Computed values

Calculations on Ni2PdTi in P4/mmm with SevenNet-0 (machine-learned potential) (remark: doubtful: it relaxed to a cell whose proportions differ from the given one's by over 8%; without LO-TO splitting) yield a highest zone-center phonon of 238 cm-1.
With r2SCAN+U, we obtain for LiO2Ti in P-1 an energy above hull of 23 meV/atom and a density of 3.80 g/cm³. When LiO2Ti (Fm-3m) is measured, the density is 3.8 g/cm³ (powder, cubic, disordered Li and Ti).
With HSE06, we obtain for the S_{O}–Sn_{Zn} pair in wurtzite zinc oxide a metastable transition level above valence band (+1/0) of 2.40 eV and a metastable transition level below conduction band (+1/0) of 0.13 eV.
Calculations on Tb_{Sr} in BO3PSr3 in P63/mmc (2b site (0, 0, 0.25), under growth conditions most favorable to the defect) with r2SCAN with HSE06 band edges (remark: further charges may be stable) yield a formation energy with Fermi level at valence band top (charge +1) of -1.00 eV.
Calculations on Cs2H2SSe in P-1 (P-1 order with 100% unlike pairs) with TASK (remark: doubtful) yield an electron effective mass of 1.95 m_e.
With PBEsol, we obtain for Al3As2P in P3m1 (under 3 GPa) a lowest optical phonon at the zone centre (negative if imaginary) of 60.92 cm⁻¹, a mean lattice thermal conductivity at 300 K of 44.35 W/(m K), a lattice thermal conductivity across the c axis at 300 K of 47.83 W/(m K), a lattice thermal conductivity along the c axis at 300 K of 37.39 W/(m K) and a mean lattice thermal conductivity at 300 K with a single isotope of each element of 44.35 W/(m K).
Calculations on Cd2Hg2MgTe5 in I-4m2 with r2SCAN+rVV10 yield a distance to the next valence band of 0.00 eV.
Calculations on Ca2Ni6BP in R-3m with r2SCAN yield a nearest neighbours (Ni–B) of 1.96 Å, a nearest neighbours (Ni–P) of 2.25 Å and a nearest neighbours (Ca–Ni) of 2.91 Å.
Calculations on p-type conduction in tin(IV) pyrophosphate in P-1 with r2SCAN + SOC (remark: The holes are so heavy that they may hop rather than move in bands, which the calculation assumes) yield a Seebeck coefficient at 600 K (doping 1e+18 per cm³) of 821 μV/K, a Seebeck coefficient at 600 K (doping 1e+19 per cm³) of 623 μV/K, a Seebeck coefficient at 600 K (doping 1e+20 per cm³) of 425 μV/K and a Seebeck coefficient at 600 K (doping 1e+21 per cm³) of 229 μV/K.
With r2SCAN+rVV10, we obtain for Ge4Te3S in P2/c a mean Bader charge (Ge) of 0.53 e, a mean Bader charge (Te) of -0.42 e and a mean Bader charge (S) of -0.86 e.
Calculations on Cl_{O} in Ba10Bi7O30Sb3 in P-1 (2i site at (0.37, 0.57, 0.12), under the growth conditions most favorable for the defect) with r2SCAN with HSE06 band edges (remark: further charges may be stable) yield a formation energy with Fermi level at valence band top (charge +1) of 2.15 eV and a formation energy with Fermi level at valence band top (charge -1) of 4.05 eV.
Calculations on CuO15V6 in P1 with r2SCAN+U yield an elastic constant (C44) of 30.6 GPa, an elastic constant (C55) of 39.2 GPa, an elastic constant (C66) of 39.1 GPa, an elastic constant (C14) of -7.6 GPa, an elastic constant (C15) of -1.2 GPa and an elastic constant (C16) of 2.1 GPa.
With r2SCAN, we obtain for CeEu2Si4 in Immm a plasma frequency of 2.22 eV, a rms Fermi velocity of 2.59 ×10⁵ m/s, a resistivity times mean free path of 28.4 ×10⁻¹⁶ Ω m², a lowest plasma frequency of 1.59 eV, a highest plasma frequency of 2.96 eV and a resistivity times mean free path along best axis of 16.8 ×10⁻¹⁶ Ω m².
With HSE06, we obtain for interstitial La in La2Ti2O7 in P21 a transition level above valence band (+3/+2) of 3.69 eV and a transition level below conduction band (+3/+2) of 0.87 eV.
Calculations on Br4Cl3Cs3Ge2 in Imm2 with HSE06 yield a calculated least direct gap of 1.75 eV and a calculated band gap with spin-orbit coupling of 1.70 eV.
Calculations on InO2Ti4Zn in P-6m2 ((10-10)-plane biaxial strain: +1.2%) with PBEsol yield a volume of 14 Å³/atom.
Calculations on CScSnTi2 in P4/mmm with r2SCAN yield a log moment slope with log volume of 5.33 and a hydrostatic bulk modulus of 124 GPa.
With HSE06, we obtain for NiAs-type aluminum arsenide in P63/mmc (uniaxial [0001] strain of +1%) a density of states within about 0.2 eV of the Fermi level of 0.158 states/eV per atom, a mean Fermi velocity of 7.130 10⁵ m/s, an energy relative to the unstrained cell of 0.745 meV/atom and a uniaxial stress, positive in tension of 1.318 GPa.
Calculations on LaBiZnO4 in C2/c with r2SCAN+rVV10 yield a density of 7.14 g/cm³, an energy above competing phases of 90 meV/atom and a cohesive energy of 5.07 eV/atom.
Calculations on RaPtPoO6 in P312 with r2SCAN shifted to the HSE06 gap yield a calculated onset above band gap of 0.39 eV, an onset of direct absorption at 10 per μm of 2.68 eV, a direct absorption at 589 nm of 0.00 per μm and an efficiency of an ideal solar cell 0.5 μm thick by direct absorption of 7.6 %.
With HSE06, we obtain for F_{O} in hafnium oxide in Pca21 a metastable transition level above valence band (+1/0) of 5.64 eV, a metastable transition level below conduction band (+1/0) of 0.44 eV, a metastable transition level above valence band (0/-1) of 5.39 eV and a metastable transition level below conduction band (0/-1) of 0.70 eV.
Calculations on electrons in the conduction band of ClPrTe in P4/nmm with HSE06 yield a Seebeck coefficient at 900 K (doping 1e+18 per cm³) of -501 μV/K, a Seebeck coefficient at 900 K (doping 1e+19 per cm³) of -319 μV/K and a Seebeck coefficient at 900 K (doping 1e+20 per cm³) of -140 μV/K.
With r2SCAN, we obtain for La4Mn3O12 in C2/m a bulk modulus of 149 GPa.
With HSE06, we obtain for Cl8Li2NpSn in P-1 a calculated band gap of 2.2 eV.
With HSE06, we obtain for Se vacancy in rock-salt SrSe in Fm-3m (remark: further charges may be stable) a transition level above valence band (+2/+1) of 1.37 eV, a transition level below conduction band (+2/+1) of 1.69 eV, a transition level above valence band (+1/0) of 2.52 eV and a transition level below conduction band (+1/0) of 0.54 eV.
With r2SCAN, we obtain for Rh9Ti2Zn in P4/mmm an interband ε2 (0.5 eV) of 92, an interband ε2 (0.75 eV) of 64, an interband ε2 (1 eV) of 71, an interband ε2 (1.25 eV) of 59, an interband ε2 (1.5 eV) of 50 and an interband ε2 (2 eV) of 36.
Calculations on CaNiSn2 in Cmcm with r2SCAN yield a plasma frequency of 4.40 eV, a rms Fermi velocity of 6.95 ×10⁵ m/s, a resistivity times mean free path of 18.5 ×10⁻¹⁶ Ω m², a lowest plasma frequency of 4.31 eV, a highest plasma frequency of 4.54 eV and a resistivity times mean free path along best axis of 15.7 ×10⁻¹⁶ Ω m².
Calculations on BiSc2Te6Tl3 in C2/m with r2SCAN+rVV10 yield a quadrupole coupling size (Sc) of 0.818 MHz and a highest NQR line (Sc) of 0.163 MHz.
Calculations on R-3m Bi2Te3(0001) on I4/mmm Cs2HgO2(101) with r2SCAN+rVV10 yield a work of separation of 0.20 J/m², a shortest distance across of 3.83 Å and an interface dipole of 1.26 eV.
With r2SCAN, we obtain for AgCuHf4 in P4/mmm a mean Bader basin volume (Hf) of 18.1 Å³, a mean Bader basin volume (Cu) of 19.0 Å³ and a mean Bader basin volume (Ag) of 23.0 Å³.
Calculations on La5Au2 in C2/c with r2SCAN yield a states at Fermi level with spin-orbit coupling of 1.01 per eV per atom.
With OFR2, we obtain for Cd2N4NbW in P-6m2 a density of states within about 0.2 eV of the Fermi level of 0.359 states/eV per atom.